Crystal  Space group  System  Theory  Result
TaNb7  I4/mmm  -  r²SCAN  states at Fermi level with spin-orbit coupling 1.41 per eV per atom; cohesive energy with spin-orbit coupling 6.50 eV/atom
Sc2Ti2O5S2  I4/mmm  -  r²SCAN  gap slope with pressure -6.0 meV/GPa; calculated gap slope with log volume 0.93 eV; calculated least direct gap slope with log volume 0.93 eV; hydrostatic bulk modulus 156 GPa
Ba2GaSn2  Amm2  -  r²SCAN  unscreened plasma energy of free electrons 3.77 eV; least unscreened plasma energy over polarisations 1.89 eV; lowest plasmon 10.11 eV; plasmonic quality −ε1/ε2 at 633 nm 0.17; sunlight absorbed by an opaque piece 51 %; daylight through a 10 nm film 42 %
Ga2Te3  Imm2  hole carriers  HSE06 with spin–orbit coupling  highest power factor over relaxation time (300 K) 11 ×10¹⁰ W/(m K² s); highest power factor over relaxation time (600 K) 21 ×10¹⁰ W/(m K² s); highest power factor over relaxation time (900 K) 30 ×10¹⁰ W/(m K² s)
La12Co6Ga  Im-3  -  r²SCAN  states at the Fermi level per eV per atom of its element (La 5d) 0.61; states at the Fermi level per eV per atom of its element (La 4f) 0.072; states at the Fermi level per eV per atom of its element (Co 3d) 0.70; states at the Fermi level per eV per atom of its element (Ga 4s) 0.015; states at the Fermi level per eV per atom of its element (Ga 4p) 0.89
Ta3FeRu2  Cmmm  -  r²SCAN  interband ε2 (0.5 eV) 61; interband ε2 (0.75 eV) 44; interband ε2 (1 eV) 37; interband ε2 (1.25 eV) 34; interband ε2 (1.5 eV) 30; interband ε2 (2 eV) 22
Ba2AgO2Cl  R-3m  -  r2SCAN+rVV10  calculated band gap 3.0 eV
LiMo2O5(AsO4)  Pmmn  -  r²SCAN  energy above hull 19 meV/atom; cohesive energy 5.09 eV/atom; density 3.77 g/cm³
LaGaO3  I4/mcm  electrons  HSE06 with spin–orbit coupling  highest power factor over relaxation time (with a coefficient of at least 100 microvolt per K, 900 K) 17 ×10¹⁰ W/(m K² s)
DyCuPb  P63mc  (10-12) surface, ending in Cu over Pb  r²SCAN  work function 3.7 eV
Y5Ge2B8  P4/mbm  -  r²SCAN  electrons per atom (filled shells, B 2p) 2.4; band centre from the Fermi level (filled shells, B 2p) -4.70 eV
BaMg2Hf2O7  I4/mmm  hole carriers  HSE06 with spin–orbit coupling  highest power factor over relaxation time (300 K) 13 ×10¹⁰ W/(m K² s); highest power factor over relaxation time (600 K) 26 ×10¹⁰ W/(m K² s); highest power factor over relaxation time (900 K) 40 ×10¹⁰ W/(m K² s)